Fe$_6$Ca$_4$O$_{13}$ (No. 42) by PBE+U => unit cell volume 1539 Å³, number of formula units Z 4